Computed values

Na₂LiMnCl₆ (sodium lithium manganese chloride) in P1 was studied in r²SCAN+U, where its quadrupole coupling size (Mn) equals 22.2 MHz and its highest NQR line (Mn) equals 6.65 MHz. Sr₈Bi₄H₂O in I4/mmm was studied in r²SCAN+rVV10, where its quadrupole coupling size (H) equals 0.0018 MHz and its highest NQR line (H) equals 0.0013 MHz. Tl₂UO₂F₄ in C2/m was studied in r²SCAN+rVV10, where its quadrupole coupling size (O) equals 0.883 MHz, its highest NQR line (O) equals 0.262 MHz, its field gradient Vzz (F) equals 3.99 ×10²¹ V/m² and its field gradient's asymmetry (F) equals 0.96. Within r²SCAN+rVV10, RbMnSbTe₃ in P2₁/m is found to have a quadrupole coupling size (Mn) of 7.89 MHz, a highest NQR line (Mn) of 2.36 MHz, a field gradient Vzz (Sb) of -5.87 ×10²¹ V/m², a field gradient's asymmetry (Sb) of 0.05, a quadrupole coupling size (Sb) of 77.1 MHz and a highest NQR line (Sb) of 23.1 MHz. ScRuAl₃ intermetallic in Pm3̄m was studied in r²SCAN, where its quadrupole coupling size (Ru) equals 15.6 MHz and its highest NQR line (Ru) equals 4.67 MHz. BiPdScSe₃ (bismuth palladium scandium selenide) in P2₁/m was studied in r²SCAN+rVV10, where its quadrupole coupling size (Sc) equals 7.99 MHz and its highest NQR line (Sc) equals 1.70 MHz. Within r²SCAN, Ag₂PbInF₈ (silver lead indium fluoride) in P1̄ is found to have a quadrupole coupling size (In) of 222 MHz and a highest NQR line (In) of 36.9 MHz. Within r²SCAN+rVV10, Zn(O₂)F₂ in P2/c is found to have a quadrupole coupling size (O) of 8.83 MHz, a highest NQR line (O) of 2.65 MHz, a field gradient Vzz (F) of -4.45 ×10²¹ V/m² and a field gradient's asymmetry (F) of 0.02. GdTcSi in P4/nmm was studied in r²SCAN, where its quadrupole coupling size (Tc) equals 44.9 MHz, its highest NQR line (Tc) equals 7.48 MHz, its field gradient Vzz (Si) equals 0.48 ×10²¹ V/m² and its field gradient's asymmetry (Si) equals 0.00. Within r²SCAN, MgMnPt2 in Cmmm is found to have a quadrupole coupling size (Mn) of 17.3 MHz and a highest NQR line (Mn) of 5.19 MHz. Within r²SCAN+rVV10, Sr₈PdZn₂ intermetallic in C2/m is found to have a quadrupole coupling size (Zn) of 11.8 MHz and a highest NQR line (Zn) of 3.23 MHz. Within r²SCAN+rVV10, Cs₃Re₂OCl₁₀ in I4/mmm is found to have a quadrupole coupling size (O) of 2.65 MHz and a highest NQR line (O) of 0.791 MHz. Zr₄NiSi (zirconium nickel silicide) in I422 was studied in r²SCAN, where its quadrupole coupling size (Ni) equals 10.0 MHz, its highest NQR line (Ni) equals 5.02 MHz, its field gradient Vzz (Si) equals 3.68 ×10²¹ V/m² and its field gradient's asymmetry (Si) equals 0.00. Within r²SCAN, PdGeTe in Pca2₁ is found to have a quadrupole coupling size (Ge) of 41.7 MHz, a highest NQR line (Ge) of 6.86 MHz, a field gradient Vzz (Te) of -4.16 ×10²¹ V/m² and a field gradient's asymmetry (Te) of 0.38. ZrNb₂Al₂ intermetallic in P4/mbm was studied in r²SCAN, where its quadrupole coupling size (Nb) equals 57.3 MHz, its highest NQR line (Nb) equals 9.45 MHz, its field gradient Vzz (Al) equals 0.94 ×10²¹ V/m², its field gradient's asymmetry (Al) equals 0.23, its quadrupole coupling size (Al) equals 3.32 MHz and its highest NQR line (Al) equals 0.985 MHz. Within r²SCAN, NaGaW₂O₈ (sodium gallium tungsten oxide) in P2/c is found to have a quadrupole coupling size (Ga) of 10.0 MHz, a highest NQR line (Ga) of 5.40 MHz, a field gradient Vzz (W) of 20.1 ×10²¹ V/m² and a field gradient's asymmetry (W) of 0.86. Sr3Ni4Cu2P6 in Immm was studied in r²SCAN, where its quadrupole coupling size (Cu) equals 11.6 MHz and its highest NQR line (Cu) equals 6.41 MHz. Within r²SCAN+rVV10, Tl3Sc2VSe6 in C2/m is found to have a quadrupole coupling size (V) of 8.06 MHz and a highest NQR line (V) of 1.73 MHz. Within r²SCAN, Sr2Ca2Pd3 in C2/m is found to have a quadrupole coupling size (Ca) of 3.02 MHz and a highest NQR line (Ca) of 0.643 MHz. SrMnF₄ (strontium manganese fluoride) in I4₁/a was studied in r²SCAN+U, where its quadrupole coupling size (Mn) equals 13.3 MHz, its highest NQR line (Mn) equals 3.99 MHz, its field gradient Vzz (F) equals 3.89 ×10²¹ V/m² and its field gradient's asymmetry (F) equals 0.05. Within r²SCAN, NbV₂Rh intermetallic in P4₂/mmc is found to have a quadrupole coupling size (V) of 1.39 MHz, a highest NQR line (V) of 0.295 MHz, a field gradient Vzz (Rh) of 0.65 ×10²¹ V/m² and a field gradient's asymmetry (Rh) of 0.38. Pd₂CuGe (palladium copper germanide) in Cmcm was studied in r²SCAN, where its quadrupole coupling size (Cu) equals 12.8 MHz, its highest NQR line (Cu) equals 6.58 MHz, its field gradient Vzz (Ge) equals 8.95 ×10²¹ V/m², its field gradient's asymmetry (Ge) equals 0.03, its quadrupole coupling size (Ge) equals 42.4 MHz and its highest NQR line (Ge) equals 7.07 MHz. Ca₂Al₂Sn₂O₉ (calcium aluminum tin oxide) in Pbcn was studied in r²SCAN, where its quadrupole coupling size (Al) equals 3.49 MHz, its highest NQR line (Al) equals 0.996 MHz, its field gradient Vzz (Sn) equals 8.31 ×10²¹ V/m² and its field gradient's asymmetry (Sn) equals 0.87. Within r²SCAN, LaTiIr in P4/nmm is found to have a quadrupole coupling size (Ti) of 18.8 MHz and a highest NQR line (Ti) of 4.03 MHz.